r²SCAN+rVV10 run on Co2Nb2BaAs4 in Imma, No. 74 finished: calculated density = 6.67 g/cm^3, energy above the convex hull of competing phases = 102 meV/atom, E_coh = 4.84 eV atom⁻¹, DOS at the Fermi level = 0.51 per eV per atom
DFT (r2SCAN) run on Ni3CoY2As4 in P-4m2, No. 115 finished: volume per atom = 16 Å3/atom
DFT (r2SCAN) run on ScMg4Ga5 in P4/mmm finished: number of electrons in occupied 3d states per Sc atom = 2.0, barycentre of the filled part of the Sc 3d band referenced to the Fermi energy = -1.85 eV, number of electrons in occupied 4s states per Ga atom = 1.5, barycentre of the filled part of the Ga 4s band referenced to the Fermi energy = -6.16 eV, number of electrons in occupied 4p states per Ga atom = 2.7, barycentre of the filled part of the Ga 4p band referenced to the Fermi energy = -3.03 eV
DFT (PBEsol) run on CaIrSn in P4/nmm, at 6 GPa (remark: without LO-TO splitting) finished: highest phonon wavenumber at q = 0 (without LO–TO splitting) = 234 cm^-1
r²SCAN+U run on PuRb3Cs2O6 in C2/m, No. 12 finished: E_above_hull = 13 meV/atom, calculated density = 5.42 g/cm^3
DFT (r2SCAN) run on Ca3P4 in Fdd2, No. 43 finished: root-mean-square displacement of Ca along one axis at 298 K = 0.097 Å, root-mean-square displacement of P along one axis at 298 K = 0.092 Å
DFT (r2SCAN) run on FeMoB2 in Amm2, No. 38 finished: average partial charge on molybdenum by Bader partitioning = 0.82 e, average partial charge on iron by Bader partitioning = 0.53 e, average partial charge on boron by Bader partitioning = -0.67 e
r²SCAN0 run on AlGa4N3P2 in C2, No. 5, substitutional In on the Ga site (4-fold site), 1 in 12 finished: calculated largest eigenvalue gap in the neighborhood of the Fermi level = 3.275 eV, calculated energy gap between occupied and unoccupied states = 3.275 eV
DFT (r2SCAN) run on Sn2Au3Sr in C2/m, No. 12 finished: average partial charge on strontium by Bader partitioning = 1.43 e, average partial charge on gold by Bader partitioning = -0.71 e, average partial charge on tin by Bader partitioning = 0.36 e
DFT (r2SCAN) run on Sr2MgNi2 in Immm finished: average volume of strontium atoms by Bader partitioning = 21.4 Å3, average volume of magnesium atoms by Bader partitioning = 14.9 Å3, average volume of nickel atoms by Bader partitioning = 31.4 Å3
r²SCAN+rVV10 run on bilayer with ZrSe2 on top of MoSe2 finished: adhesion energy = 15.55 meV Å⁻², d_interlayer = 3.503 Å, potential step due to the interface dipole = 0.076 eV
SCAN run on CdCoF5 in Immm, spins alternating (110) planes (remark: doubtful: it includes the strain energy of another functional's geometry) finished: energy relative to the ferromagnetically initialized state = -97.13 meV per Co atom
DFT (r2SCAN) run on ZnMg3O4 in Cm, No. 8, at 300 K finished: percentage ratio of third-order to harmonic forces under classical thermal sampling = 19, percentage contribution of four-phonon processes to the scattering of heat-carrying phonons = 5, wave-like tunneling share of κL in percent = 1
hybrid DFT (HSE06) run on RuCuCs2Cl6 in P-3m1, No. 164 finished: maximum absolute site-projected moment within Ru spheres = 0.71 μ_B, maximum absolute site-projected moment within Cu spheres = 0.11 μ_B
PET-MAD-S 1.6 (machine-learned potential) run on NbTaAsP in Cm, No. 8, 1 + 1 superlattice finished: formation energy = -0.9 eV atom⁻¹
DFT (r2SCAN) run on Al2RhMn in P4/mmm, No. 123 finished: net spin moment = 0.6 μB/atom
rVV10 run on ZrNbS3Te in P3m1 finished: lowest zone-center optical phonon frequency (negative if imaginary) = 20.65 cm^-1
r²SCAN+rVV10 run on Cu2NiGeP4 in I-4, No. 82 finished: volume per atom = 17 Å3/atom
DFT (r2SCAN) run on delta-VO5P finished: calculated minimum direct energy gap = 2.12 eV
DFT (r2SCAN) run on CrAgTeO6 in Cc, No. 9, at 300 K finished: 50% thermal conductivity accumulation frequency = 62 cm^-1, 90% thermal conductivity accumulation frequency = 158 cm^-1
rVV10 run on Bi4InTe7 in P-3m1, No. 164, neutral Bi vacancy (site 1 of 2), 36-atom cell, from the pure elements finished: E_form = 1.2 eV
DFT (r2SCAN) run on RuTaAs in P-6m2, No. 187 finished: ε2^inter(0.5 eV) = 61, ε2^inter(0.75 eV) = 40, ε2^inter(1 eV) = 28, ε2^inter(1.25 eV) = 26, ε2^inter(1.5 eV) = 26, ε2^inter(2 eV) = 19
r²SCAN+rVV10 run on defect chalcopyrite Al2CdS4 (211) finished: γ_surf = 0.8 J/m^2
DFT (r2SCAN) run on Cu4TlS3 (101) in P4/mmm, No. 123, a half layer of Tl termination above Cu finished: change in distance of the outermost Tl atoms from the slab midplane on relaxation = -0.07 Å